First-principles data

sodium gold barium selenide (NaAuBaSe2) (P2/c) / DFT-r2SCAN / theoretical direct gap E_g,dir 2.758 eV
HfFeC (P-62m) / DFT-r2SCAN / lightness in the CIE L*a*b* color space 72 / a* value 0.00 / color parameter b* 0.00 / chroma C* 0.00
Mg2PbBi2 intermetallic (P-3m1) / r2SCAN+rVV10 / V_zz(Bi) 3.72 ×10²¹ V/m² / η_Q(Bi) 0.00 / size of the Bi NMR quadrupolar coupling C_Q 37.9 MHz / highest zero-field quadrupole resonance frequency of the Bi nuclei 6.32 MHz
magnesium gold fluoride (MgAu2F8) (C2/m), (11-1) slab, outermost layer F, subsurface F, Au (out of AuF), F (out of AuF), F and Mg, from the bulk band edges / r2SCAN+rVV10 / surface electron affinity (EA) 6.49 eV
YNi2In intermetallic (P63/mmc), (10-10) slab, d_slab = 3.8 Å / r2SCAN+rVV10 / theoretical bandgap 0.00 eV
CrOs3 intermetallic (P63/mmc), (10-10) slab / DFT-r2SCAN / specific surface energy 3.09 J m⁻²
radium lead thorium oxide (Ra2PbThO6) (R-3) / r2SCAN + spin-orbit coupling / spin-orbit-induced spin splitting in the valence band 0.00 meV / valence-band linear Rashba/Dresselhaus spin-splitting coefficient 0.00 eV Å / conduction band spin-splitting energy 0.00 meV / spin-splitting parameter α of the conduction band 0.00 eV Å
ordered CsRbCuP0.5As0.5 (Pm) / DFT-PBEsol / E_form -0.30 eV per atom